Simulation summary

Crystal  Symmetry  System  Theory  Tensile surface stress averaged over directions [N/m]
LaPdIn<sub>4</sub>  Cmcm  (100) face, LaPdIn<sub>4</sub> termination above LaPdIn<sub>4</sub>  r²SCAN  1.6